DFT results

[HSE06] monoclinic Sn5F12 (P2_1/c, No. 14): computed band-gap energy = 4.60 eV
[vdW-DF-cx] Sr3As2P (P-62m) (remark: doubtful: the gap is so narrow that the bands may be crossed or inverted): computed band-gap energy = 0.09 eV
[HSE06] orthorhombic HfZr2Pt4Ge4 (Immm, No. 71), 8 GPa: computed band-gap energy = 0.00 eV
[HSE06] trigonal Zr2CuAsP (P3m1, No. 156), 2.5 GPa: computed band-gap energy = 0.00 eV
[HSE06] K3SrCd2Cl9 (P-3m1): computed band-gap energy = 4.63 eV
[HSE06] orthorhombic Mn3VO8 (Cmc2_1, No. 36): computed band-gap energy = 2.25 eV
[HSE06] monoclinic Au8Sn2Si (C2/m, No. 12): computed band-gap energy = 0.00 eV
[HSE06] tetragonal BaMgSb (I4/mmm, No. 139): computed band-gap energy = 0.00 eV